Simulation summary

At the r2SCAN level, tetragonal SrLaFeTiSiN₃ (P4/nmm) shows a highest vibration at Γ, without the longitudinal shift of 791 cm⁻¹.